Crystal  Symmetry  Functional  Result
LaCr<sub>4</sub>Se<sub>8</sub>  R-3m, No. 166  r2SCAN  one-dimensional rms displacement of La atoms at 0 K 0.041 angstrom; one-dimensional rms displacement of Cr atoms at 0 K 0.046 angstrom; one-dimensional rms displacement of Se atoms at 0 K 0.044 angstrom
Hf<sub>7</sub>TiO<sub>16</sub>  P-1, No. 2  r2SCAN  one-dimensional rms displacement of Hf atoms at 0 K 0.026 angstrom; one-dimensional rms displacement of Ti atoms at 0 K 0.038 angstrom; one-dimensional rms displacement of O atoms at 0 K 0.052 angstrom
Sc<sub>4</sub>Rh<sub>7</sub>Ge<sub>6</sub>  Im-3m, No. 229  r2SCAN  one-dimensional rms displacement of Sc atoms at 0 K 0.049 angstrom; one-dimensional rms displacement of Rh atoms at 0 K 0.033 angstrom; one-dimensional rms displacement of Ge atoms at 0 K 0.037 angstrom
P2PrRu2  I4/mmm, tetragonal  r2SCAN  one-dimensional rms displacement of Pr atoms at 0 K 0.037 angstrom; one-dimensional rms displacement of Ru atoms at 0 K 0.036 angstrom; one-dimensional rms displacement of P atoms at 0 K 0.047 angstrom
Ba3Fe2O6  I4/mmm  r2SCAN+U  one-dimensional rms displacement of Ba atoms at 0 K 0.035 angstrom; one-dimensional rms displacement of Fe atoms at 0 K 0.039 angstrom; one-dimensional rms displacement of O atoms at 0 K 0.060 angstrom
2H delafossite CuGaO<sub>2</sub>  -  r2SCAN  one-dimensional rms displacement of Cu atoms at 0 K 0.047 angstrom; one-dimensional rms displacement of Ga atoms at 0 K 0.035 angstrom; one-dimensional rms displacement of O atoms at 0 K 0.050 angstrom
Sc<sub>5</sub>SeS<sub>4</sub>  R-3m, No. 166  r2SCAN  one-dimensional rms displacement of Sc atoms at 0 K 0.050 angstrom; one-dimensional rms displacement of Se atoms at 0 K 0.040 angstrom; one-dimensional rms displacement of S atoms at 0 K 0.047 angstrom
VAsO<sub>4</sub>  P2<sub>1</sub>/c, No. 14  r2SCAN  one-dimensional rms displacement of V atoms at 0 K 0.040 angstrom; one-dimensional rms displacement of As atoms at 0 K 0.034 angstrom; one-dimensional rms displacement of O atoms at 0 K 0.059 angstrom
ZnMoO<sub>4</sub>  P2<sub>1</sub>/c, No. 14  r2SCAN  one-dimensional rms displacement of Zn atoms at 0 K 0.045 angstrom; one-dimensional rms displacement of Mo atoms at 0 K 0.037 angstrom; one-dimensional rms displacement of O atoms at 0 K 0.066 angstrom
Na<sub>2</sub>PtTeO<sub>6</sub>  P-31c, No. 163  r2SCAN  one-dimensional rms displacement of Na atoms at 0 K 0.062 angstrom; one-dimensional rms displacement of Pt atoms at 0 K 0.027 angstrom; one-dimensional rms displacement of Te atoms at 0 K 0.029 angstrom; one-dimensional rms displacement of O atoms at 0 K 0.054 angstrom
RhPTe  Pbca, No. 61  r2SCAN  one-dimensional rms displacement of Rh atoms at 0 K 0.031 angstrom; one-dimensional rms displacement of P atoms at 0 K 0.043 angstrom; one-dimensional rms displacement of Te atoms at 0 K 0.031 angstrom
arsenopyrite-type RuSbS  -  r2SCAN  one-dimensional rms displacement of Ru atoms at 0 K 0.030 angstrom; one-dimensional rms displacement of Sb atoms at 0 K 0.032 angstrom; one-dimensional rms displacement of S atoms at 0 K 0.043 angstrom
CdInPSe  R3m, No. 160  r2SCAN+rVV10  one-dimensional rms displacement of Cd atoms at 0 K 0.047 angstrom; one-dimensional rms displacement of In atoms at 0 K 0.042 angstrom; one-dimensional rms displacement of P atoms at 0 K 0.050 angstrom; one-dimensional rms displacement of Se atoms at 0 K 0.045 angstrom
Rb<sub>2</sub>USi<sub>4</sub>O<sub>12</sub>  P-1, No. 2  r2SCAN  one-dimensional rms displacement of Rb atoms at 0 K 0.060 angstrom; one-dimensional rms displacement of U atoms at 0 K 0.030 angstrom; one-dimensional rms displacement of Si atoms at 0 K 0.043 angstrom; one-dimensional rms displacement of O atoms at 0 K 0.064 angstrom
CrSiAsO  Pmc2<sub>1</sub>, No. 26  r2SCAN  one-dimensional rms displacement of Cr atoms at 0 K 0.043 angstrom; one-dimensional rms displacement of Si atoms at 0 K 0.052 angstrom; one-dimensional rms displacement of As atoms at 0 K 0.040 angstrom; one-dimensional rms displacement of O atoms at 0 K 0.057 angstrom
MnSc<sub>2</sub>O<sub>4</sub>  Fd-3m, No. 227  r2SCAN+U  one-dimensional rms displacement of Mn atoms at 0 K 0.043 angstrom; one-dimensional rms displacement of Sc atoms at 0 K 0.041 angstrom; one-dimensional rms displacement of O atoms at 0 K 0.053 angstrom